Calculated properties

Q: What does r²SCAN+U+rVV10 give for CrSiF6·4H2O (P21/c)?
A: The hole mass (at 15° from the normal to the ab plane) is 27 m_e.

Q: What does r2SCAN give for monoclinic Y<sub>4</sub>PS<sub>2</sub> (C2/m)?
A: The mean interband ε2 from 800 to 2500 nm is 22.

Q: What does r²SCAN+rVV10 give for F-43m AlSb(100) on P63cm GdInO3(10-10)?
A: The work of separation is 1.81 J/m², the shortest distance across is 1.75 Å and the interface dipole is 1.88 eV.

Q: What does r2SCAN give for the 193Ir Mössbauer resonance in cubic HfFe<sub>4</sub>Ir (F-43m)?
A: The isomer shift against Ir metal (Ir) is 0.35 mm/s and the quadrupole splitting (Ir) is 0.00 mm/s.

Q: What does r2SCAN give for orthorhombic BaMg<sub>5</sub>Ga<sub>3</sub> (Cmcm)?
A: The states at the Fermi level per eV per atom of its element (Ba 5d) is 0.46, the states at the Fermi level per eV per atom of its element (Ga 4s) is 0.036 and the states at the Fermi level per eV per atom of its element (Ga 4p) is 0.80.

Task: estimate the r2SCAN result for tetragonal Hf<sub>2</sub>Co<sub>2</sub>SnSb (P-4m2).
Answer: mean linear thermal expansion at 300 K in the full quasi-harmonic approximation by r2SCAN 8.4 10⁻⁶/K and share of the positive part of the expansion at 300 K that modes with a negative Grüneisen parameter cancel, by r2SCAN 0.00 %

Task: estimate the r²SCAN+rVV10 result for monoclinic C<sub>4</sub>H<sub>12</sub>Br<sub>4</sub>CuN<sub>2</sub> (C2/c).
Answer: distance to the next valence band of its spin 0.01 eV

Q: What does r2SCAN give for tetragonal LaAu<sub>2</sub>Si<sub>2</sub> (I4/mmm)?
A: The density is 9.99 g/cm³, the energy above competing phases is -34 meV/atom, the cohesive energy is 4.70 eV/atom and the states at Fermi level is 0.26 per eV per atom.